Calculated properties

* triclinic RuSi<sub>3</sub> (No. 1): r²SCAN ρ 4.94 g/cm^3, decomposition energy ΔE<sub>d</sub> (compound minus competing phases) 91 meV/atom
* HfTaSe4 (P2/m): r2SCAN+D4 ρ 7.82 g/cm^3, decomposition energy ΔE<sub>d</sub> (compound minus competing phases) 47 meV/atom, electronic density of states at the Fermi level N(E<sub>F</sub>) 0.35 per eV per atom
* orthorhombic NbAu<sub>3</sub>Se<sub>2</sub>Te<sub>2</sub> (No. 35): r²SCAN ρ 7.764 g/cm^3, nearest-neighbor distance averaged over all atoms 2.584 angstrom, length of lattice vector a 8.546 angstrom, b lattice parameter 8.916 angstrom, c 6.158 angstrom, average nearest-neighbor distance at the 4-coordinate Au site 2.658 angstrom
* tetragonal AuPd<sub>2</sub>Hf<sub>2</sub> (No. 139): r²SCAN ρ 14.22 g/cm^3, decomposition energy ΔE<sub>d</sub> (compound minus competing phases) 38 meV/atom, cohesive energy (E<sub>coh</sub>) 5.59 eV per atom, electronic density of states at the Fermi level N(E<sub>F</sub>) 0.57 per eV per atom
* monoclinic Sc<sub>2</sub>NiSe<sub>5</sub> (No. 11): r2SCAN+rVV10 ρ 5.01 g/cm^3, decomposition energy ΔE<sub>d</sub> (compound minus competing phases) 69 meV/atom, cohesive energy (E<sub>coh</sub>) 4.65 eV per atom, electronic density of states at the Fermi level N(E<sub>F</sub>) 0.18 per eV per atom
* orthorhombic copper(II) metasilicate (No. 51): r2SCAN+U ρ 4.01 g/cm^3, decomposition energy ΔE<sub>d</sub> (compound minus competing phases) 35 meV/atom
* V4Nb5 (I4/mmm): r²SCAN ρ 7.726 g/cm^3, nearest-neighbor distance averaged over all atoms 2.696 angstrom, length of lattice vector a 9.527 angstrom, c 3.165 angstrom, average distance from the Nb site to its first coordination shell 2.927 angstrom
* triclinic Mg<sub>15</sub>LiGe<sub>16</sub>Sb<sub>31</sub>S (No. 1): HSEsol ρ 4.60 g/cm^3, decomposition energy ΔE<sub>d</sub> (compound minus competing phases) 123 meV/atom